| formula | symmetry | method | remark | result |
|---|---|---|---|---|
| 1T-platinum disulfide | - | r²SCAN+SOC | The undoped crystal's own electrons and holes change the coefficient by 10 μV/K or more up to 10¹⁸ per cm³ at 600 K and up to 10¹⁹ at 900 K, and the second set's often at heavier doping and lower temperature too. Those values, of which some even have their sign reversed, hang on the gap, and on giving electrons and holes the same relaxation time. r2SCAN usually makes a gap too narrow. HSE06 gives these bands a gap of 1.30 eV | undoped a-axis Seebeck coefficient at 600 K -253 μV/K; undoped a-axis Seebeck coefficient at 900 K -153 μV/K; c-axis Seebeck coefficient αc (undoped, T = 600 K) -271 μV/K; c-axis Seebeck coefficient αc (undoped, T = 900 K) -226 μV/K |
| LaCuS2 | P21/c | r²SCAN+SOC | - | 900 K thermoelectric power (TEP) without doping -57 μV/K |
| Ge3Se2S | C2/m | HSE06+SOC | - | 300 K thermoelectric power (TEP) without doping 178 μV/K; 600 K thermoelectric power (TEP) without doping 108 μV/K; 900 K thermoelectric power (TEP) without doping 77 μV/K |
| delta′-niobium nitride | P63/mmc | HSE06+SOC | - | 300 K thermoelectric power (TEP) without doping 7 μV/K; 600 K thermoelectric power (TEP) without doping 14 μV/K; 900 K thermoelectric power (TEP) without doping 20 μV/K |
| Ge4SeS3 | Pm | r²SCAN+SOC | The undoped crystal's own electrons and holes change the coefficient by 10 μV/K or more up to 10¹⁹ per cm³ at 900 K, and the second set's often at heavier doping and lower temperature too. Those values hang on the gap, and on giving electrons and holes the same relaxation time. r2SCAN usually makes a gap too narrow. HSE06 gives these bands a gap of 1.05 eV | 600 K thermoelectric power (TEP) without doping -47 μV/K; 900 K thermoelectric power (TEP) without doping -22 μV/K |
| Sr3Mg2Cu2Sb4 | P-3m1 | HSE06+SOC | - | undoped a-axis Seebeck coefficient at 300 K 356 μV/K; undoped a-axis Seebeck coefficient at 600 K 162 μV/K; undoped a-axis Seebeck coefficient at 900 K 100 μV/K |
| SrYAgS3 | C2/m | r²SCAN+SOC | - | Seebeck coefficient S of the undoped material in its most conductive direction at 900 K -52 μV/K; zero-doping Seebeck coefficient at 600 K in the second most conductive principal direction -316 μV/K; zero-doping Seebeck coefficient at 900 K in the second most conductive principal direction -255 μV/K; undoped Seebeck coefficient along the third-best conducting direction at 600 K -1059 μV/K; undoped Seebeck coefficient along the third-best conducting direction at 900 K -701 μV/K |
| Ba3Mg2Sb4 | C2/m | r²SCAN+SOC | The undoped crystal's own electrons and holes change the coefficient by 10 μV/K or more up to 10²⁰ per cm³ at 300 K, up to 10²⁰ at 600 K and up to 10²⁰ at 900 K, and the second set's often at heavier doping and lower temperature too. Those values, of which some even have their sign reversed, hang on the overlap, and on giving electrons and holes the same relaxation time. r2SCAN can close a real gap. HSE06 gives these bands no gap | Seebeck coefficient S of the undoped material in its most conductive direction at 300 K -33 μV/K; Seebeck coefficient S of the undoped material in its most conductive direction at 600 K -63 μV/K; Seebeck coefficient S of the undoped material in its most conductive direction at 900 K -77 μV/K; zero-doping Seebeck coefficient at 600 K in the second most conductive principal direction 33 μV/K; zero-doping Seebeck coefficient at 900 K in the second most conductive principal direction 39 μV/K |
| digallium pentatelluride | Cmc21 | r²SCAN+SOC | The undoped crystal's own electrons and holes change the coefficient by 10 μV/K or more up to 10¹⁹ per cm³ at 900 K, and the second set's often at heavier doping and lower temperature too. Those values hang on the gap, and on giving electrons and holes the same relaxation time. r2SCAN usually makes a gap too narrow | 600 K thermoelectric power (TEP) without doping -174 μV/K; 900 K thermoelectric power (TEP) without doping -119 μV/K |
| LaInPO | R-3m | r²SCAN+SOC | - | undoped a-axis Seebeck coefficient at 900 K -259 μV/K |
| CuScTe2 | R3m | r²SCAN+SOC | The undoped crystal's own electrons and holes change the coefficient by 10 μV/K or more up to 10¹⁹ per cm³ at 300 K, up to 10²⁰ at 600 K and up to 10²⁰ at 900 K, and the second set's often at heavier doping and lower temperature too. Those values, of which some even have their sign reversed, hang on the overlap, and on giving electrons and holes the same relaxation time. r2SCAN can close a real gap. HSE06 gives these bands a gap of 0.40 eV | undoped a-axis Seebeck coefficient at 300 K -33 μV/K; undoped a-axis Seebeck coefficient at 600 K -36 μV/K; undoped a-axis Seebeck coefficient at 900 K -38 μV/K; c-axis Seebeck coefficient αc (undoped, T = 300 K) 34 μV/K; c-axis Seebeck coefficient αc (undoped, T = 600 K) 66 μV/K; c-axis Seebeck coefficient αc (undoped, T = 900 K) 76 μV/K |
| MgHgTe2 | I-42d | r²SCAN+SOC | - | undoped a-axis Seebeck coefficient at 600 K -584 μV/K; undoped a-axis Seebeck coefficient at 900 K -380 μV/K; c-axis Seebeck coefficient αc (undoped, T = 600 K) -553 μV/K; c-axis Seebeck coefficient αc (undoped, T = 900 K) -343 μV/K |
| Ba7Pd(BO3)6 | R-3 | r²SCAN+SOC | The holes are so heavy that they may hop rather than move in bands, which the calculation assumes | 900 K thermoelectric power (TEP) without doping 1043 μV/K |
| YScO2Te | P21/m | HSE06+SOC | - | 900 K thermoelectric power (TEP) without doping 189 μV/K |
| Ca3Ga2As4 | Pnnm | HSE06+SOC | - | undoped a-axis Seebeck coefficient at 600 K 241 μV/K; undoped a-axis Seebeck coefficient at 900 K 250 μV/K; thermopower S (undoped, b direction, 600 K) -95 μV/K; c-axis Seebeck coefficient αc (undoped, T = 600 K) -598 μV/K; c-axis Seebeck coefficient αc (undoped, T = 900 K) -449 μV/K |
| HfZr2N4 | Cmcm | HSE06+SOC | - | undoped a-axis Seebeck coefficient at 600 K -608 μV/K; undoped a-axis Seebeck coefficient at 900 K -427 μV/K; thermopower S (undoped, b direction, 600 K) -345 μV/K; thermopower S (undoped, b direction, 900 K) -235 μV/K; c-axis Seebeck coefficient αc (undoped, T = 600 K) 279 μV/K; c-axis Seebeck coefficient αc (undoped, T = 900 K) 222 μV/K |
| InAlSb2 | I-42d | r²SCAN+SOC | The undoped crystal's own electrons and holes change the coefficient by 10 μV/K or more up to 10¹⁸ per cm³ at 900 K, and the second set's often at heavier doping and lower temperature too. Those values hang on the gap, and on giving electrons and holes the same relaxation time. r2SCAN usually makes a gap too narrow. HSE06 gives these bands a gap of 1.15 eV | undoped a-axis Seebeck coefficient at 600 K -436 μV/K; undoped a-axis Seebeck coefficient at 900 K -305 μV/K; c-axis Seebeck coefficient αc (undoped, T = 600 K) -371 μV/K; c-axis Seebeck coefficient αc (undoped, T = 900 K) -232 μV/K |
| germanium ditelluride | I-42d | HSE06+SOC | - | 600 K thermoelectric power (TEP) without doping -48 μV/K; 900 K thermoelectric power (TEP) without doping -46 μV/K |
| Ag2BiO3 | Pnn2 | r²SCAN+SOC | The undoped crystal's own electrons and holes change the coefficient by 10 μV/K or more up to 10¹⁹ per cm³ at 900 K, and the second set's often at heavier doping and lower temperature too. Those values hang on the gap, and on giving electrons and holes the same relaxation time. r2SCAN usually makes a gap too narrow. HSE06 gives these bands a gap of 1.50 eV | 600 K thermoelectric power (TEP) without doping 336 μV/K; 900 K thermoelectric power (TEP) without doping 241 μV/K |
| Sn2TeS6 | P-31m | r²SCAN+SOC | The undoped crystal's own electrons and holes change the coefficient by 10 μV/K or more up to 10¹⁸ per cm³ at 900 K, and the second set's often at heavier doping and lower temperature too. Those values hang on the gap, and on giving electrons and holes the same relaxation time. r2SCAN usually makes a gap too narrow. HSE06 gives these bands a gap of 1.36 eV | undoped a-axis Seebeck coefficient at 600 K -393 μV/K; undoped a-axis Seebeck coefficient at 900 K -277 μV/K; c-axis Seebeck coefficient αc (undoped, T = 600 K) 194 μV/K; c-axis Seebeck coefficient αc (undoped, T = 900 K) 189 μV/K |
| RuIn3 | P42/mnm | r²SCAN+SOC | The undoped crystal's own electrons and holes change the coefficient by 10 μV/K or more up to 10¹⁹ per cm³ at 600 K and up to 10²⁰ at 900 K, and the second set's often at heavier doping and lower temperature too. Those values hang on the gap, and on giving electrons and holes the same relaxation time. HSE06 gives these bands a gap of 0.56 eV | 300 K thermoelectric power (TEP) without doping 339 μV/K; 600 K thermoelectric power (TEP) without doping 233 μV/K; 900 K thermoelectric power (TEP) without doping 167 μV/K |
| C12H8FeN10 | C2/m | r²SCAN+SOC | - | 900 K thermoelectric power (TEP) without doping 611 μV/K |
| Zr2Ni2GaBi | I-42d | HSE06+SOC | - | undoped a-axis Seebeck coefficient at 300 K -512 μV/K; undoped a-axis Seebeck coefficient at 600 K -237 μV/K; undoped a-axis Seebeck coefficient at 900 K -181 μV/K; c-axis Seebeck coefficient αc (undoped, T = 300 K) -61 μV/K; c-axis Seebeck coefficient αc (undoped, T = 600 K) -165 μV/K; c-axis Seebeck coefficient αc (undoped, T = 900 K) -167 μV/K |
| La2N2S | C2/c | r²SCAN+SOC | The undoped crystal's own electrons and holes change the coefficient by 10 μV/K or more up to 10¹⁹ per cm³ at 900 K, and the second set's often at heavier doping and lower temperature too. Those values hang on the gap, and on giving electrons and holes the same relaxation time. r2SCAN usually makes a gap too narrow. HSE06 gives these bands a gap of 1.26 eV | 600 K thermoelectric power (TEP) without doping -29 μV/K; 900 K thermoelectric power (TEP) without doping 30 μV/K |